Computed values

When GaInNa$_2$Te$_4$ in #82 is calculated with WC, the m$_e$* is 0.19 m₀.
When AlBeLa$_3$S$_7$ in #173 (300 K) is calculated with r²SCAN, the frequency at 50% cumulative lattice thermal conductivity is 37 cm-1 and the frequency at 90% cumulative lattice thermal conductivity is 156 cm-1.
When FrAgN$_2$O$_6$ in #12 is calculated with r²SCAN, the distance to the convex hull is 0.0 meV/atom, the ρ is 4.66 g/cm³ and the E$_{form}$ (SOC) is -0.675 eV/atom.
When Co3BeSi4 in C2/m is calculated with r²SCAN, the enthalpy of formation is -0.37 eV/atom.
When C$_{28}$H$_{28}$CoN$_2$O$_{12}$ in #2 is calculated with r2SCAN+rVV10 shifted to the HSE06 gap, the n(0) is 1.77, the optical permittivity ε$_{opt}$ is 3.13, the index of refraction at 589 nm is 1.81, the birefringence in the long-wavelength limit is 0.351, the optical anisotropy Δn (589 nm) is 0.400 and the Abbe number is 25.
When electron carriers in K$_2$Sn(OH)$_6$ (potassium hexahydroxostannate(IV)) in #148 is calculated with HSE06 + SOC, the Seebeck coefficient α for a doping density of 1e+18/cm³ at 600 K is -475 μV/K, the Seebeck coefficient α for a doping density of 1e+19/cm³ at 600 K is -280 μV/K and the Seebeck coefficient α for a doping density of 1e+20/cm³ at 600 K is -111 μV/K.
When Zr vacancy in RbZr2(PO4)3 in R-3c (in the growth that favours it most) is calculated with r2SCAN with HSE06 band edges, the formation energy E$_f$ of the defect with charge +3 for a Fermi level at the top of the valence band is 3.76 eV, the formation energy E$_f$ of the defect with charge 0 for a Fermi level at the top of the valence band is 8.41 eV, the formation energy E$_f$ of the defect with charge -1 for a Fermi level at the top of the valence band is 10.67 eV, the formation energy E$_f$ of the defect with charge -2 for a Fermi level at the top of the valence band is 12.78 eV, the formation energy E$_f$ of the defect with charge -3 for a Fermi level at the top of the valence band is 14.62 eV and the formation energy E$_f$ of the defect with charge -4 for a Fermi level at the top of the valence band is 18.20 eV.
When Ti$_4$AsTe$_5$ in #12 is calculated with r²SCAN, the absorptive part ε$_2$ of the interband dielectric function averaged from 800 to 2500 nm is 26.